Calculations on BiTa3P6O24 (space group R3, no. 146) with r2SCAN yield a shortest P–O bond length of 1.49 angstrom, a shortest Ta–O bond length of 1.95 angstrom and a shortest Bi–O bond length of 2.30 angstrom.

With r2SCAN, we obtain for InPt2Sc (space group Fm-3m, no. 225) an interband part of Im ε(ω) at a photon energy of 3 eV of 7.2 and an interband part of Im ε(ω) at a photon energy of 5 eV of 12.

With HSE06, we obtain for a Mg vacancy (V_Mg) in enstatite (MgSiO3) (Wyckoff 8c, x = 0.14, y = 0.12, z = 0.51) a (0/−) charge transition level above the VBM of 1.34 eV, a (0/−) charge transition level below the CBM of 5.43 eV, a (−/2−) charge transition level above the VBM of 1.84 eV and a (−/2−) charge transition level below the CBM of 4.93 eV.

With r2SCAN, we obtain for Pt on the Ni site (Pt_Ni) in SnNiRh2 (space group Fm-3m, no. 225) (substitution level 1/8) (remark: doubtful: the cells may be in different spin or electronic states, so their differences needn't come from the stated change) an energy of substitution of -0.07 eV.